Calculated properties

| crystal | space group | functional | result |
|---|---|---|---|
| BaCaOS | P63mc | PBEsol+U+D4 | lowest optical phonon at the zone centre (negative if imaginary) 50.01 cm⁻¹; mean electronic relative permittivity 4.078; long-wavelength refractive index (mean over directions) 2.019; birefringence (extraordinary less ordinary index) -0.011 |
| MoSi2-type OsAl₂ | - | HSE06+D3 | energy of formation -0.76 eV per atom |